GdSc15O24 in #148 / a learned potential, at 300 K with vibrations, on a structure that the potential relaxed and DFT didn't / volume at 300 K with vibrations by a learned potential: 12.14 Å³ per atom